Simulation summary

## Mg3TiNi4 (P4/mmm)
PET-OMat-S (machine-learned potential) results
unit cell volume: 112.3 Å³
number of atoms in the cell: 8
volume per atom: 14.04 Å³

## AlTlPAs (P3m1, trigonal)
GGA-PBE results
volume of the unit cell (4 atoms): 103.9 Å³

## KMnAlAs2 (I-4m2)
r²SCAN results
unit cell volume: 238.7 Å³
number of atoms in the cell: 10

## Mo2OCl8 (C2/m, monoclinic)
r²SCAN+U+rVV10 results
cell volume: 565.6 Å³
number of formula units Z: 2

## W2Mo2S3Se5 (Cm)
PBE+D3(BJ) results
unit cell volume (24 atoms): 452.4 Å³
volume per atom: 18.85 Å³

## CdBe15Si16As32 (I-4, tetragonal)
r²SCANh results
volume of the unit cell (Z = 2): 2447 Å³

## Fe3Co4Si (I4/mmm)
r²SCAN results
cell volume V (Z = 2): 179.7 Å³

## GaAl3P2Sb2 (Cm)
BEEF-vdW results
cell volume V: 404.4 Å³
number of atoms in the cell: 16